Computed values

Calculations on As on the Ge site in δ-GeS2 with r2SCAN+rVV10 with HSE06 band edges yield a FWHM at 300 K of the luminescence from hole capture by a centre of charge 0 of 0.45 eV.
With r2SCAN+rVV10 with HSE06 band edges, we obtain for Se vacancy in Ga2SbSe4 (P4/nnc) a FWHM at 300 K of the luminescence from hole capture by a centre of charge -2 of 0.38 eV.
With r2SCAN with HSE06 band edges, we obtain for a S vacancy in SrB2S4 (P2_1/c) (site 4e at 0.37 0.6 0.83) (remark: further charges may be stable) a FWHM at 300 K of the luminescence from hole capture by a centre of charge +1 of 0.54 eV.
Calculations on a Mg vacancy in TiMg3BaN4 (Cm) (site 2a at 0.37 0 0.19) with r2SCAN with HSE06 band edges (remark: further charges may be stable) yield a FWHM at 300 K of the luminescence from electron capture by a centre of charge -1 of 0.47 eV.
With r2SCAN with HSE06 band edges, we obtain for a Ca vacancy in Ca3Si8P14 (P2_1/c) (site 4e at 0.33 0.15 0.83) (remark: further charges may be stable) a FWHM at 300 K of the luminescence from electron capture by a centre of charge -1 of 0.20 eV.
Calculations on interstitial C in 21R-SiC (R3m) with r2SCAN with HSE06 band edges yield a FWHM at 300 K of the luminescence from hole capture by a centre of charge 0 of 0.50 eV.
With r2SCAN with HSE06 band edges, we obtain for an Al vacancy in Al4BaS7 (Pmn2_1) (site 4b at 0.25 0.18 0.42) a FWHM at 300 K of the luminescence from electron capture by a centre of charge -2 of 0.42 eV.
Calculations on a Zn vacancy in defect chalcopyrite Al2ZnTe4 with r2SCAN+rVV10 with HSE06 band edges (remark: further charges may be stable) yield a FWHM at 300 K of the luminescence from electron capture by a centre of charge -1 of 0.27 eV.
With r2SCAN with HSE06 band edges, we obtain for Sc on the Zr site in NASICON-type RbZr2P3O12 (remark: further charges may be stable) a FWHM at 300 K of the luminescence from electron capture by a centre of charge 0 of 0.87 eV.
Calculations on K on the Ba site in MgBaO2 (Cmcm) with r2SCAN with HSE06 band edges (remark: further charges may be stable) yield a FWHM at 300 K of the luminescence from electron capture by a centre of charge 0 of 0.54 eV.
Calculations on N on the O site in BaCaC2O6 (P321) (site 6g at 0.19 0.51 0.64) with r2SCAN with HSE06 band edges (remark: further charges may be stable) yield a FWHM at 300 K of the luminescence from electron capture by a centre of charge 0 of 0.84 eV.
With r2SCAN+rVV10 with HSE06 band edges, we obtain for Sn on the Sb site in Sb2S3 (C2/m) (site 4i at 0.13 0 0.49) a FWHM at 300 K of the luminescence from electron capture by a centre of charge 0 of 0.40 eV.
With r2SCAN with HSE06 band edges, we obtain for interstitial Mg in MgTa2O6 (Pbcn) (remark: further charges may be stable) a FWHM at 300 K of the luminescence from hole capture by a centre of charge +1 of 0.62 eV.
With r2SCAN with HSE06 band edges, we obtain for O on the As site in chalcopyrite Ga2AsP a FWHM at 300 K of the luminescence from electron capture by a centre of charge 0 of 0.38 eV.
With r2SCAN with HSE06 band edges, we obtain for Li on the Sr site in Ga3Sr3SbSi2O14 (P321) (remark: further charges may be stable) a FWHM at 300 K of the luminescence from electron capture by a centre of charge 0 of 0.80 eV.
Calculations on C on the P site in CdP2 (Pna2_1) (site 4a at 0.01 0.73 0.15) with r2SCAN with HSE06 band edges yield a FWHM at 300 K of the luminescence from electron capture by a centre of charge 0 of 0.28 eV.